* Hf4BP3 [No. 221]: DFT-LDA (remark: doubtful: it includes the strain energy of another functional's geometry) formation enthalpy -1.11 eV/atom
* PtSiSb [No. 14], 121Sb nuclear gamma resonance (NGR) spectrum: r2SCAN meta-GGA Sb Mössbauer shift δ (w.r.t. InSb) -0.14 mm/s, eQV_zz(Sb) 4.94 mm/s, V_zz(Sb) -11.3 ×10²¹ V/m², EFG asymmetry parameter η at the Sb site 0.93
* YPd3Zn2 [No. 194]: r2SCAN meta-GGA Im ε_inter at ħω = 3 eV 9.3, Im ε_inter at ħω = 5 eV 7.4
* CdB14As4P12 [No. 111]: PBEsol, with faces that a learned potential relaxed and DFT didn't nanoparticle formation energy ΔE_f at a size of 5 nm, using slab models relaxed only with a machine-learned interatomic potential -0.155 eV/atom